Calculated properties

With DFT-PBE, we obtain for ordered ZnSe0.5Te0.5 in R-3m a cell volume V (hexagonal axes) of 258.4 Å³ and a number of atoms in the cell of 12. With DFT-PBEsol, we obtain for Al2PAs in R-3m a unit-cell volume (hexagonal axes, 12 atoms) of 203.9 Å³. Calculations on LiLaMnTe3 in P6322 with DFT-r2SCAN yield a volume of the unit cell of 361.0 Å³ and a number of atoms in the cell of 12. Calculations on AgTe5 in Cmcm with r²SCAN+rVV10 yield a conventional cell volume (Z = 4) of 704.9 Å³. With PBE+U, we obtain for Gd2Fe3Si6 in Cmmm a unit cell volume (Z = 2) of 355.1 Å³ and a volume per atom of 16.14 Å³. Calculations on YLuSi2O7 in C2 with DFT-PBEsol yield a unit cell volume of 281.3 Å³ and a number of atoms in the cell of 22. With DFT-r2SCAN, we obtain for Pd7AuTe2 in I4/mmm a unit cell volume (Z = 2) of 360.8 Å³. With SevenNet-0 (machine-learned potential), we obtain for BaSr2CaO4 in P4/mmm a volume of the unit cell of 145.3 Å³, a number of formula units Z of 1 and a volume per atom of 18.17 Å³. Calculations on Ag2GeS2Te in Imm2 with r²SCAN+D3(BJ) yield a cell volume of 297.5 Å³ and a number of formula units Z of 2. With r²SCAN+U, we obtain for CaCr3(P2O7)2 in P21/c a volume of the conventional unit cell (Z = 2) of 517.0 Å³. With DFT-PBEsol, we obtain for YInGa2N4 in Pmmm a volume of the unit cell of 94.15 Å³, a number of atoms in the cell of 8 and a volume per atom of 11.77 Å³. Calculations on NbTiCN in P-6m2 with DFT-PBEsol yield a unit-cell volume of 84.77 Å³, a number of atoms in the cell of 8 and a volume per atom of 10.60 Å³. Calculations on LaSi3Ge2 in Imm2 with DFT-r2SCAN yield a unit cell volume (Z = 2) of 235.9 Å³. Calculations on PbPtO4 in I41md with DFT-HSE06 yield a conventional cell volume of 292.2 Å³ and a number of atoms in the cell of 24. Calculations on Pb2TeSe in P4/mmm with DFT-r2SCAN yield a volume of the unit cell of 129.4 Å³, a number of formula units Z of 1 and a volume per atom of 32.34 Å³. With HSEsol, we obtain for LiSrMg3Bi3 in R3m a cell volume V (hexagonal axes) of 697.0 Å³ and a number of atoms in the cell of 24.